{"compound": "V4FeRu", "space_group": "P4/mmm", "method": "r2SCAN", "energy above the convex hull [meV per atom]": 36, "crystal binding energy relative to isolated atoms [eV atom⁻¹]": 5.18, "density of states at the Fermi energy [per eV per atom]": 0.72, "bare Sommerfeld coefficient [mJ/(mol K²)]": 10.20, "mass density [g cm⁻³]": 7.67}
{"compound": "Ca4IrPt", "space_group": "C2/c", "method": "r2SCAN", "energy above the convex hull [meV per atom]": 12, "crystal binding energy relative to isolated atoms [eV atom⁻¹]": 4.11, "density of states at the Fermi energy [per eV per atom]": 0.41, "bare Sommerfeld coefficient [mJ/(mol K²)]": 5.82, "mass density [g cm⁻³]": 5.68, "spin-orbit-corrected formation energy per atom [eV atom⁻¹]": -0.556}
{"compound": "RhPt₅", "space_group": "P4/mmm", "method": "r2SCAN", "energy above the convex hull [meV per atom]": 3, "crystal binding energy relative to isolated atoms [eV atom⁻¹]": 5.65, "density of states at the Fermi energy [per eV per atom]": 1.47, "bare Sommerfeld coefficient [mJ/(mol K²)]": 20.76, "mass density [g cm⁻³]": 19.79, "spin-orbit-corrected formation energy per atom [eV atom⁻¹]": -0.014}
{"compound": "Au₄Al₂Sn", "space_group": "R3̄m", "method": "r2SCAN", "energy above the convex hull [meV per atom]": 63, "crystal binding energy relative to isolated atoms [eV atom⁻¹]": 3.68, "density of states at the Fermi energy [per eV per atom]": 0.25, "bare Sommerfeld coefficient [mJ/(mol K²)]": 4.13, "mass density [g cm⁻³]": 11.86, "spin-orbit-corrected formation energy per atom [eV atom⁻¹]": -0.247}